formula & space group & functional & high-frequency relative permittivity & refractive index n & birefringence & reflectivity below the band gap & high-frequency polarizability α$_{∞}$ [Å³ per formula unit] \\
\hline
hexagonal B$_{2}$Ba$_{3}$O$_{12}$Ti$_{3}$ & P$\bar{6}$2m, No. 189 & HSE06 & 4.21 & 2.05 & 0.147 & 0.119 & 31.6 \\